Q: What does r²SCAN with HSE06 band edges give for a sulfur-site vacancy in monoclinic Dy2OS2 in P21/c (Wyckoff 4e, fractional coordinates (0.42, 0.22, 0.47), defect formation energy minimized over allowed chemical potentials) (remark: further charges may be stable)?
A: The formation energy at the VBM for charge state +2 is -2.78 eV, the formation energy at the VBM for charge state +1 is -0.66 eV and the formation energy at the VBM for charge state 0 is 2.09 eV.

Q: What does r²SCAN with HSE06 band edges give for an oxygen-site vacancy in orthorhombic BeSeO3·H2O in P212121 (4a site (0.23, 0.42, 0.14), most favorable growth conditions for the defect) (remark: further charges may be stable)?
A: The formation energy at the VBM for charge state +2 is -2.27 eV, the formation energy at the VBM for charge state +1 is 0.80 eV and the formation energy at the VBM for charge state 0 is 2.89 eV.

Q: What does r²SCAN with HSE06 band edges give for a fluorine atom occupying a sulfur lattice site in monoclinic AuGaS2 in Cc (4a site (0.17, 0.38, 0.18), most favorable growth conditions for the defect) (remark: further charges may be stable)?
A: The formation energy at the VBM for charge state +1 is 1.00 eV, the formation energy at the VBM for charge state -1 is 2.92 eV, the formation energy at the VBM for charge state -2 is 4.94 eV and the formation energy at the VBM for charge state -3 is 6.87 eV.

Q: What does r²SCAN with HSE06 band edges give for F on O's site in Ni2Sc2O7 in Fd-3m (site 48f at 0.34 0.12 0.12, in equilibrium with the phases into which the crystal would decompose) (remark: further charges may be stable)?
A: The formation energy at the VBM for charge state +1 is -0.59 eV, the formation energy at the VBM for charge state 0 is 1.04 eV and the formation energy at the VBM for charge state -1 is 3.84 eV.